Calculated properties

Task: estimate the GGA-PBEsol result for B2 ruthenium aluminide.
Answer: volume of the unit cell 26.37 Å³, number of atoms in the cell 2 and volume per atom 13.18 Å³

Task: estimate the r²SCAN result for Na3Ca3AlP4 in P63mc.
Answer: volume of the unit cell (Z = 2) 510.2 Å³

Q: What does r²SCAN give for cubic LiCaPtBi in F-43m, No. 216?
A: The volume of the unit cell is 325.9 Å³ and the number of atoms in the cell is 16.

Q: What does r²SCAN give for BaTa3Zn5 in P-3m1?
A: The volume of the unit cell is 1529 Å³, the number of formula units Z is 8 and the volume per atom is 21.24 Å³.